CSbV3 (Cmcm) by r²SCAN -> formation energy -0.36 eV per atom
amorphous Fe71B14Cr10Co5 by r²SCAN (remark: a learned potential made the glass) -> density 7.39 g/cm³
MgO3Sn (I4/mcm), electron carriers by r2SCAN+SOC -> Seebeck coefficient at 900 K (doping 1e+18 per cm³) -466 μV/K, Seebeck coefficient at 900 K (doping 1e+19 per cm³) -272 μV/K, Seebeck coefficient at 900 K (doping 1e+20 per cm³) -106 μV/K
Ag2AlCu2 (Imm2), -1% uniaxial strain along [100] by PBEsol -> density of states within about 0.2 eV of the Fermi level 0.268 states/eV per atom, uniaxial stress, positive in tension -0.467 GPa
Y2Mo0.25Ti1.75O7 (Fd-3m), random alloy by r2SCAN+U -> mean sizes of spin moments in atomic spheres (Mo) 1.10 μB
B6Ba2MnO12 (0001) surface (R-3), outermost layer Ba, subsurface B3O6, from the bulk band edges by HSE06 -> surface ionization energy 4.64 eV
Sc3Ag4 (I4/mmm) by r²SCAN -> mean Bader basin volume (Sc) 13.5 Å³, mean Bader basin volume (Ag) 23.8 Å³
Mg3O6Te (R3) by r²SCAN -> mean Bader basin volume (Mg) 4.7 Å³, mean Bader basin volume (Te) 8.4 Å³, mean Bader basin volume (O) 13.9 Å³
AgCaClS (R3m) by optPBE-vdW -> lowest optical phonon at the zone centre (negative if imaginary) 84.87 cm⁻¹
YMg3Ni (Cmcm) by r2SCAN+rVV10 -> net magnetic moment 0.00 μB per atom
Bi8Pd3Pt (R-3), substitutional Ge impurity at the Bi site (Ge_Bi) (next to 1 Bi and 3 Pd), 1 in 16 by HSE06 -> substitution energy 0.47 eV
CoNiAl5 (Cm) by SCAN -> density of states within about 0.2 eV of the Fermi level 0.459 states/eV per atom
As4Be2GeSi (001) surface (I-4), outermost layer half a layer of As, subsurface BeSi, from the bulk band edges by r²SCAN -> surface electron affinity 4.65 eV
Ca2SnSe3 (P-3m1) by r2SCAN+rVV10 shifted to the HSE06 gap -> calculated onset above band gap 0.45 eV, onset of direct absorption at 10 per μm 3.08 eV, direct absorption at 589 nm 0.59 per μm, efficiency of an ideal solar cell 0.5 μm thick by direct absorption 16.3 %
Ba2Bi2Se5 (Ima2) by r2SCAN+rVV10 -> calculated band gap 0.95 eV
BiIK2O6 (Fm-3m) by r²SCAN -> volume 14.7 Å³ per atom